Simulation summary

hexagonal scandium nitride (Sc3N) in P63/mcm, No. 193 by PBEsol => unit-cell volume (Z = 2) 147.7 Å³, volume per atom 18.47 Å³
C14 HfAl2 by r2SCAN => unit cell volume 205.0 Å³, number of atoms in the cell 12
hexagonal Ta6BSi2 in P-62m, No. 189 by OFR2 => unit cell volume 136.9 Å³, number of formula units Z 1
trigonal HgZn2SeTe2 in P3m1, No. 156 by PBEsol => volume of the unit cell (Z = 1) 169.4 Å³, volume per atom 28.24 Å³
monoclinic Nb4Cr2Ge3C3 in C2/c, No. 15 by r2SCAN => unit cell volume (48 atoms) 645.6 Å³
orthorhombic TiTa14Nb intermetallic in Cmmm, No. 65 by r2SCAN => unit cell volume 575.4 Å³, number of atoms in the cell 32
tetragonal barium lanthanum silver oxide (BaLaAgO4) in I4mm, No. 107 by r2SCAN => unit-cell volume (14 atoms) 217.3 Å³
chalcopyrite CuBS2 by PET-OMAD-S (machine-learned potential) => unit cell volume 220.0 Å³, number of formula units Z 4
Al4SbPS3 in P-6m2 by PBE => volume of the unit cell 190.0 Å³, number of atoms in the cell 9
hexagonal PtGa intermetallic in P-62m, No. 189 by r2SCAN => conventional cell volume 105.4 Å³, number of atoms in the cell 6, volume per atom 17.56 Å³
triclinic yttrium molybdenum oxide (Y2MoO5) in P-1, No. 2 by r2SCAN => unit cell volume (Z = 8) 830.1 Å³
rhombohedral BaMgPd2 intermetallic in R-3m, No. 166 by r²SCAN+rVV10+SOC => cell volume (hexagonal axes, 12 atoms) 295.5 Å³